CAN-structured GaPO4 molecular sieve under 8 bar at 333 K
functional: PBE-D3(BJ)
energy above the quartz form: 10.3 kJ/mol per T